Simulation summary

We ran r2SCAN+D3(BJ) on monoclinic BrI2NbO (space group C2/m) ((010) plane strained biaxially by -0.5%) and found that its maximum distance from Nb to its first-shell neighbors is 1.929 angstrom and its out-of-plane strain normal to (010) is 0.024 %.